Formula	Space group	Theory	Remark	Result
tetragonal Ni2ScTh2	P4/mbm, tetragonal	r²SCAN	-	zz component of the Th electric-field-gradient tensor in its principal axis system -12.1 ×10²¹ V/m²; asymmetry parameter of the electric field gradient at Th 0.04; magnitude of e²qQ/h at the Th site 909 MHz; Th NQR frequency ν_NQR (highest line) 273 MHz; zz component of the Sc electric-field-gradient tensor in its principal axis system 0.38 ×10²¹ V/m²; asymmetry parameter of the electric field gradient at Sc 0.00
a-Co0.82P0.18	-	r²SCAN	a learned potential made the glass	mass density (ρ) 8.227 g/cm3; mean coordination number 12.22; bond length averaged over all bonds 2.485 Å; formation energy -0.079 eV/atom